compound	symmetry	theory	E(VB) − E(VB−1) [eV]
RhNbO4	P2/c	DFT-r2SCAN	0.36
C₁₂H₇ClFN₃	P1̄, no. 2	r2SCAN+rVV10	0.10
rubidium magnesium rhodium chloride RbMgRhCl₆	P312, no. 149	r2SCAN+rVV10	0.00
silver bismuth zirconium sulfide AgBiZrS₄	Imma, no. 74	DFT-r2SCAN	0.05
BiSbO₃	C2/c, no. 15	DFT-r2SCAN	0.28
NaNbAs₂O₇	P1, no. 1	DFT-r2SCAN	0.52